Computed values

La3SbBiAs (C2/c) by PET-OMat-S (machine-learned potential) -> unit cell volume 812.4 Å³, number of atoms in the cell 24